Simulation summary

CuMoV$_2$ in Fm$\bar{3}$m / SG4 / density of states within about 0.2 eV of the Fermi level: 1.269 states/eV per atom
SrWN3 in C2/m, at 300 K / r²SCAN / cubic forces at classical thermal displacements percent of harmonic: 14 / four phonon percent of heat carrying phonons scattering: 4 / tunnelling percent of conductivity: 2
In$_2$CuSe$_3$Cl in Cm / r2SCAN with independent particles and HSE06's gap, at long wavelengths / long-wave birefringence by independent particles: 0.092 / long-wave refractive index by independent particles: 2.52
YAlGe in Cmcm, (130) surface, ending in Ge over Y / r²SCAN / outer atoms move out from slab middle (Ge): 0.04 Å
OsCoRaO$_6$ in P312 / r2SCAN+U / energy above hull: 12 meV/atom / density: 7.22 g/cm³ / formation energy with spin-orbit coupling: -1.685 eV/atom
CsK3S2 in Ibam / SCAN (remark: doubtful: it includes the strain energy of another functional's geometry) / energy relative to the P-4m2 order: -12.52 meV/atom
CuAu5 in Amm2 / r²SCAN / electrons per atom (filled shells, Cu 3d): 9.8 / band centre from the Fermi level (filled shells, Cu 3d): -2.28 eV / electrons per atom (filled shells, Au 5d): 9.8 / band centre from the Fermi level (filled shells, Au 5d): -4.39 eV
MnCoB2 in Pmn21 / r²SCAN / states at the Fermi level per eV per atom of its element (Mn 3d): 0.37 / states at the Fermi level per eV per atom of its element (Co 3d): 0.58 / states at the Fermi level per eV per atom of its element (B 2p): 0.064
omega-Ti / r²SCAN / lowest optical phonon at the zone centre (negative if imaginary): 153.9 cm⁻¹
Pt(100) [Fm$\bar{3}$m] deposited on BaNb$_2$O$_6$(021) [C222$_1$] / r2SCAN+rVV10 / shortest distance across: 2.05 Å / interface dipole: 2.17 eV
WSeS/WS$_2$ vdW heterojunction / r2SCAN+rVV10 with HSE06 band edges / electron barrier from the lower sheet into the upper: -0.193 eV
PrNiF6 in P-1 / r2SCAN+U / density: 5.72 g/cm³ / energy above competing phases: 46 meV/atom
Ni5ZrO4(BO3)2 in Pmc21 / r2SCAN+U with the gap of HSE06, with independent particles / film's extinction coefficient k at 248 nm: 0.24 / film's refractive index n at 248 nm: 2.34
Cu$_2$SrO$_2$ in I4$_1$/amd, structure relaxed at the r²SCAN level / an optimally tuned hybrid with spin-orbit coupling / calculated band gap: 3.7 eV [experiment: optical gap 3.3 eV (tetragonal, direct, approximate)]
GaCr$_3$C$_2$ in P6$_3$/mmc / r²SCAN / wavelength (dip in reflectance): 390 nm / reflectance (dip in reflectance): 43 %
AlGaN$_2$(10$\bar{1}$0)–LaTe interface / r2SCAN with HSE06 band edges (remark: this method failed its lab check) / electron barrier: 1.43 eV / hole barrier: 2.75 eV
Cr$_2$S$_3$O$_{12}$ in R$\bar{3}$ / revTPSS (remark: in its own antiferromagnetic order) / net magnetic moment: 0.0 μB per atom
HfMgO$_3$ in R$\bar{3}$ / r2SCAN+rVV10 / bulk modulus: 164 GPa
TaLuN$_2$ in P6$_3$/mmc / MACE-MPA-0 (machine-learned potential) / elastic constant C44: 197.7 GPa / Poisson's ratio (Hill average): 0.242 / longitudinal speed of sound in a polycrystal: 6.497 km/s / transverse speed of sound in a polycrystal: 3.788 km/s / elastic Debye temperature: 554.4 K
PbBi7O8Cl8 in P4mm / HSE06+D3 / calculated band gap: 0.7 eV
Rb$_6$H$_5$I in C2/m / r2SCAN+rVV10 / formation energy: -0.5 eV per atom
EuSmLiS$_3$ in C2/m / r²SCAN / volume: 23 Å³ per atom
Fe$_5$Ta$_4$Ti in P4/mmm, +1.2% equibiaxial strain in (001) / mBEEF (remark: doubtful) / calculated band gap: 0.0 eV
Ga$_3$Cu$_7$Li$_2$ in I4/mmm / linear response in PBEsol / electron-phonon coupling λ: 0.37
VPO$_4$ in Cc / r2SCAN+U / mean electron effective mass: 11.00 electron masses
Zn$_2$FeHf$_3$ in Cmmm / r²SCAN / states at the Fermi level per eV per atom of its element (Hf 5d): 0.74 / states at the Fermi level per eV per atom of its element (Fe 3d): 0.41 / states at the Fermi level per eV per atom of its element (Zn 3d): 0.017
AlZnAsSe in R3m / G0W0 from r2SCAN (with r2SCAN's spin-orbit coupling added) / calculated least direct gap by G0W0 with spin-orbit coupling: 2.72 eV / calculated excess of the least direct gap over the band gap by G0W0 with spin-orbit coupling: 0.00 eV
In$_8$Au$_5$Cs$_2$ in P$\bar{3}$m1, spin-orbit: if heavy / the bands' velocities (r2SCAN, with PBEsol's spin-orbit correction) / plasma energy in r2SCAN, with any correction for spin-orbit coupling: 3.51 eV
Ga$_6$CdAs$_4$Se$_4$ in F$\bar{4}$3m / HSE / calculated band gap: 0.8 eV
L12-ordered Au$_3$Ag / r²SCAN / colour CIELAB (L*): 88 / colour CIELAB (a*): 9 / colour CIELAB (b*): 32 / colour CIELAB (C*): 34
Lu5SbTe5 in C2/m / r²SCAN / bulk modulus: 55 GPa
AlB2-type HfB$_2$ in P6/mmm, start: PBEsol / G0W0 from PBEsol / lifetime of electrons at 2 eV by G0W0 from PBEsol: 28.8 fs / inelastic mean free path of electrons at 2 eV by G0W0 from PBEsol: 25.8 nm / inelastic mean free path of electrons at 5 eV by G0W0 from PBEsol: 3.6 nm